Computed values

As4La2O9 [P-1] by HSE06 hybrid DFT -> ε∞ 3.54, refractive index 1.88, refractive index anisotropy (Δn) 0.064, electronic zero-frequency reflectivity R(0) 0.093, electronic polarizability 27.1 Å³ per formula unit
Ca5N6Si2 [C2/m], substitutional sulfur on the nitrogen site (S_N), 4i site at (0.36, 0, 0.07), under the growth conditions most favorable for the defect by r2SCAN with HSE06 band edges -> formation energy (charge +1, Fermi level at VBM) 0.14 eV, formation energy (charge 0, Fermi level at VBM) 2.93 eV, formation energy (charge -1, Fermi level at VBM) 5.01 eV
scandium indium chromium oxide (ScIn2CrO6) [R3] by PBEsol+DMFT -> maximum long-time d-shell magnetic moment in the paramagnetic phase 2.935 Bohr magnetons, max. instantaneous d moment 3.065 Bohr magnetons
intermetallic TiZn13 [C2/m] by r2SCAN meta-GGA -> Ti 3d electron count per atom (filled states) 3.7, centre of gravity of the occupied Ti 3d states with respect to the Fermi energy -1.39 eV, Zn 3d electron count per atom (filled states) 10, centre of gravity of the occupied Zn 3d states with respect to the Fermi energy -7.64 eV
intermetallic HfPtAg [I4mm] by MACE-MPA-0 (machine-learned potential) -> bulk elastic modulus 157 GPa
FO3Tc [P21/c], holes by r2SCAN+SOC (remark: The holes are so heavy that they may hop rather than move in bands, which the calculation assumes) -> 900 K Seebeck coefficient when doped to 1e+18 carriers per cubic centimeter 866 μV/K, 900 K Seebeck coefficient when doped to 1e+19 carriers per cubic centimeter 668 μV/K, 900 K Seebeck coefficient when doped to 1e+20 carriers per cubic centimeter 470 μV/K, 900 K Seebeck coefficient when doped to 1e+21 carriers per cubic centimeter 272 μV/K
intermetallic Ba2SrAl2Sn2 [Immm] by r2SCAN meta-GGA -> bulk elastic modulus 34 GPa
MgVBO4 [Cmcm] by r2SCAN+U -> NN B–O separation 1.44 Å, NN V–O separation 1.94 Å, NN Mg–O separation 1.97 Å
calcium zinc tin arsenide (CaZnSnAs2) [Cmc21] by r2SCAN meta-GGA -> electron effective mass me* along the a direction 0.27 mₑ, me* along c 0.63 mₑ, b-axis electron effective mass 0.64 mₑ
Ba2Cd2OP2 [I4/mmm] by DFT (PBEsol) -> wavenumber of the lowest-lying optical phonon at the Brillouin zone centre (negative if imaginary) 16.10 1/cm
strontium lanthanum tin oxide (SrLa2SnO) [P4/mmm] by r2SCAN+rVV10 -> Sn 5p electron count per atom (filled states) 3.3, centre of gravity of the occupied Sn 5p states with respect to the Fermi energy -2.15 eV, O 2p electron count per atom (filled states) 4.8, centre of gravity of the occupied O 2p states with respect to the Fermi energy -5.55 eV
Cu2In2S3Se [C2] by r2SCAN+rVV10 -> ρ 5.09 g/cm^3, formation energy ΔEcp relative to the most competing phases 2 meV per atom, cohesive energy of the solid 3.79 eV per atom
w-AlN, vacancy–calcium defect pair (Vac_Al–Ca_Al) by HSE06 hybrid DFT (remark: Ca_Al–v_Al can rearrange into a lower defect; v_Al can rearrange into a lower defect) -> pairing energy (Ca_Al (q = -1) + Vac_Al (q = -1) ⇌ (Ca_Al–Vac_Al) (q = -2), energy released on pairing) -0.07 eV, pairing energy (Ca_Al (q = -1) + Vac_Al (q = -2) ⇌ (Ca_Al–Vac_Al) (q = -3), energy released on pairing) -0.34 eV
barium bismuth bromide (Ba8Bi5Br) [I-4] by r2SCAN+rVV10 -> NN Ba–Bi separation 3.47 Å, NN Ba–Br separation 3.56 Å
CuGe2P3 [Imm2] by r2SCAN meta-GGA -> orientation-averaged linear CTE (1000 K) 8.4 10⁻⁶/K, orientation-averaged linear CTE (1300 K) 8.5 10⁻⁶/K
GeHgMgP4Si [I-4] by GLLB-SC -> calculated bandgap 2.42 eV
cadmium tin selenide (CdSnSe2) [P4/mmm], in the unit cell of CdHgSe2 by HSE06 hybrid DFT -> wavenumber of the lowest-lying optical phonon at the Brillouin zone centre (negative if imaginary) 44.92 1/cm
intermetallic La6YMg2 [Fmmm] by r2SCAN meta-GGA -> Bader volume averaged over La sites 36.2 Å3, Bader volume averaged over Y sites 34.8 Å3, Bader volume averaged over Mg sites 30.8 Å3
iron palladium fluoride (FePdF6) [R-3] by r2SCAN+U -> Fe local moment 3.99 Bohr magnetons, Pd local moment -0.57 Bohr magnetons
Sc3TaNb2C6 [C2/m] by r2SCAN meta-GGA -> principal component of the electric field gradient at the tantalum site -8.24 ×10²¹ V/m², asymmetry parameter of the electric field gradient at Ta 0.02, absolute value of eQV_zz/h at the tantalum nucleus 631 MHz, highest nuclear quadrupole resonance frequency of tantalum 135 MHz, principal component of the electric field gradient at the niobium site -3.25 ×10²¹ V/m², asymmetry parameter of the electric field gradient at Nb 0.03
Na2PdF6 [P321] by HSE06 hybrid DFT -> calculated bandgap 4.61 eV
F5NaOPuRb2 [I4mm] by r2SCAN meta-GGA -> calculated Eg^dir 1.60 eV, calculated E_gap with SO coupling 1.34 eV
NbRuRhGa [I-4m2] by r2SCAN meta-GGA -> absolute value of eQV_zz/h at the gallium nucleus 4.54 MHz, highest nuclear quadrupole resonance frequency of gallium 2.27 MHz
intermetallic Ba2Ca2LiZn [Amm2] by r2SCAN meta-GGA -> a-axis lattice constant 4.606 Å, lattice parameter b 4.476 Å, length of lattice vector c 23.92 Å, ρ 2.876 g/cm^3, average nearest-neighbor distance 3.181 Å